| crystal | space group | case | lab value | functional | result |
|---|---|---|---|---|---|
| Tl4Te3 | I-43d | - | - | PBEsol, at 300 K with vibrations | volume at 300 K with vibrations by PBEsol 31.72 Å³ per atom |
| C2SiTi | P-4m2, no. 115 | -1% biaxial strain in the (110) plane | - | GGA-PBEsol | strain normal to the (110) plane 1.238 % |
| AsCl3Mg3 | Pm-3m, no. 221 | start: r²SCAN | - | G0W0@r2SCAN | least direct gap by G0W0 from r2SCAN 4.28 eV; excess of the least direct gap over the band gap by G0W0 from r2SCAN 0.02 eV |
| potassium lanthanum oxide (KLaO2) | R-3m, no. 166 | - | - | GGA-PBEsol | lowest optical phonon at the zone centre (negative if imaginary) 88.58 cm⁻¹; mean lattice thermal conductivity at 300 K 4.851 W/(m K); lattice thermal conductivity across the c axis at 300 K 6.069 W/(m K); lattice thermal conductivity along the c axis at 300 K 2.415 W/(m K); mean lattice thermal conductivity at 300 K with a single isotope of each element 4.868 W/(m K) |
| ZrMoO2(PO4)2 | P4/n | - | - | r2SCAN+rVV10 | density 4.10 g/cm³; cohesive energy 6.01 eV/atom |
| Zr3NbBe3Si3 | Amm2 | - | - | r²SCAN | density 5.30 g/cm³; energy above competing phases 18 meV/atom; cohesive energy 5.61 eV/atom; states at Fermi level 0.27 per eV per atom |
| yttrium rhodium silicide (YRh4Si2) | P42/mnm, no. 136 | - | - | r2SCAN+rVV10 | spin polarisation of the current, negative for the minority spin 0.0 %; root-mean-square Fermi velocity 4.35 10⁵ m/s; lowest plasma frequency of any direction 2.35 eV; resistivity times mean free path 15.9 10⁻¹⁶ Ω m²; resistivity times mean free path, along the best axis 7.5 10⁻¹⁶ Ω m²; resistivity times mean free path, along the worst axis 37.0 10⁻¹⁶ Ω m² |
| chalcopyrite AlCuTe2 | - | - | density 5.5 g/cm³ (chalcopyrite) | r2SCAN+rVV10 | density 5.31 g/cm³; energy above competing phases -32 meV/atom; cohesive energy 3.62 eV/atom |